Q: What does PET-OMAD-S (machine-learned potential) give for NbP2 (space group C2/m)?
A: The atomic volume is 15.6 Å3/atom.

Task: estimate the r2SCAN+U result for LiFe2WO6 (space group Fdd2).
Answer: atomic volume 10.8 Å3/atom